crystal, symmetry, case, theory, remark, result
Ga4P2AsSb, Pmm2, -, DFT-PBEsol, doubtful, hole effective mass (harmonic mean over directions) 0.109 m_e
SbSeO, C2, "nanosheet, 4 layers", r²SCAN+D3(BJ), -, hole effective mass (harmonic mean over directions) 2.203 m_e
C10H11NTe, P-1, -, rVV10, -, hole effective mass (harmonic mean over directions) 2.860 m_e
2H-CuYO2, -, +2.4% biaxial strain in the (10-10) plane, DFT (LDA), doubtful, hole effective mass (harmonic mean over directions) 1.663 m_e
SO2Cl2, Fdd2, at 2 GPa, HSE06+D3, doubtful, hole effective mass (harmonic mean over directions) 5.322 m_e
GaNaGeO4, I-4, -, DFT (LDA), doubtful, hole effective mass (harmonic mean over directions) 2.598 m_e
ZnCN2, R-3m, -, mBEEF, doubtful, hole effective mass (harmonic mean over directions) 0.894 m_e
KB2BiO6, R-3, -, TASK, doubtful, hole effective mass (harmonic mean over directions) 4.205 m_e
KRb3Al4As4O2, P1, -, DFT-PBEsol, doubtful, hole effective mass (harmonic mean over directions) 0.434 m_e
In2CdSiO6, R-3, -, DFT-PBEsol, -, hole effective mass (harmonic mean over directions) 1.603 m_e; shear modulus (VRH average) 71.63 GPa; E_VRH 186.7 GPa; C11 311.4 GPa; C12 143.7 GPa
GaAg2BS4, I-4, -, DFT-r2SCAN, -, hole effective mass (harmonic mean over directions) 0.847 m_e
BaSr2Cd3O6, C2, -, HLE16, doubtful, hole effective mass (harmonic mean over directions) 3.667 m_e
AsN2F5, Immm, -, DFT (LDA), doubtful, hole effective mass (harmonic mean over directions) 5.440 m_e
Al8As3Sb5, R3m, at 2 GPa, DFT-r2SCAN, -, hole effective mass (harmonic mean over directions) 0.297 m_e
ZrGaCN, R3m, -, OFR2, doubtful, hole effective mass (harmonic mean over directions) 0.299 m_e
C6H8O4, P1, at 4 GPa, r²SCAN+D3(BJ), doubtful, hole effective mass (harmonic mean over directions) 4.328 m_e
Ga4CdZnO8, F-43m, -, PBEsol+D3(BJ), doubtful, hole effective mass (harmonic mean over directions) 1.856 m_e
BaSrO4, C2/m, -, HLE17, doubtful, hole effective mass (harmonic mean over directions) 3.728 m_e
Ca3S2BrCl, Cm, -, DFT-PBEsol, doubtful, hole effective mass (harmonic mean over directions) 0.897 m_e
ScNaSe2, P3m1, on the lattice of CuScSe2, DFT-r2SCAN, -, hole effective mass (harmonic mean over directions) 0.852 m_e; C11 124.3 GPa; C12 76.33 GPa; C13 93.73 GPa; C33 130.7 GPa
PbI2, -, "nanosheet, +0.5% biaxial strain in its plane", DFT (LDA), -, hole effective mass (harmonic mean over directions) 0.948 m_e
Mg3STe2, Imm2, -, DFT-PBEsol, -, hole effective mass (harmonic mean over directions) 0.687 m_e; shear modulus (VRH average) 13.42 GPa; E_VRH 36.37 GPa; ν (Hill average) 0.355; longitudinal wave speed cL in a polycrystal 4.188 km s⁻¹
hexagonal Ge2Bi2Te5, -, "-2.4% biaxial strain in the (0001) plane, other dimensions held", rev-vdW-DF2, doubtful: the gap is so narrow that the bands may be inverted, hole effective mass (harmonic mean over directions) 0.056 m_e
HgMg3S2Te2, P3m1, -, OFR2, -, hole effective mass (harmonic mean over directions) 0.288 m_e